{"compound": "TaGa", "space_group": "Pnma, no. 62", "method": "DFT (r2SCAN)", "conventional cell volume [Å³]": 129.9, "number of atoms in the cell": 8}